First-principles data

According to PET-OMAD-S (machine-learned potential), Al3AgP2Se2 (P-4m2) has a unit cell volume of 177.6 Å³ and a number of formula units Z of 1.

According to LDA, InGa3N4 (P-43m) has a volume of the unit cell of 98.40 Å³ and a number of formula units Z of 1.

At the r²SCAN level, K2Sb2STe2Se (P1) shows a unit-cell volume of 294.1 Å³ and a number of formula units Z of 1.

According to r²SCAN, BiPdSe (P213) has a unit cell volume (12 atoms) of 274.2 Å³.

According to r²SCAN, Al2Au8Mg (C2/m) has a cell volume V of 372.2 Å³, a number of formula units Z of 2 and a volume per atom of 16.92 Å³.

At the GGA-PBEsol level, Ni3Pt5Co2 (C2/m) shows a unit cell volume of 257.6 Å³ and a number of atoms in the cell of 20.

At the r²SCAN level, MoNb2Al (Immm) shows a unit cell volume of 134.8 Å³ and a number of atoms in the cell of 8.

At the GGA-PBEsol level, Al5In2Sb7 (R3m) shows a conventional cell volume (hexagonal axes) of 1287 Å³, a number of atoms in the cell of 42 and a volume per atom of 30.65 Å³.

According to HISS, AlZnPtRu (F-43m) has a unit cell volume (Z = 4) of 214.4 Å³.

According to HSE06, ZnMo3 (Pm-3n) has a unit-cell volume of 118.7 Å³ and a number of atoms in the cell of 8.

According to GGA-PBEsol, Si2GeO6 (C222) has a cell volume of 263.8 Å³ and a number of formula units Z of 2.

At the r²SCAN+D4 level, ZnHg3Cl4 (C2/m) shows a cell volume (32 atoms) of 827.2 Å³.

According to r²SCAN, zircon-type ScVO4 (I41/amd) has a unit cell volume (Z = 4) of 283.4 Å³.

At the r²SCAN+rVV10 level, In2Sr3 (I4/mmm) shows a unit cell volume of 371.3 Å³ and a number of atoms in the cell of 10.

At the PET-MAD-S 1.6 (machine-learned potential) level, W3NbPt4 (I4/mmm) shows a volume of the conventional unit cell (16 atoms) of 247.8 Å³.

At the GGA-PBEsol level, In2Cu2Ag2TiZr (P-4m2) shows a conventional cell volume of 134.6 Å³ and a number of formula units Z of 1.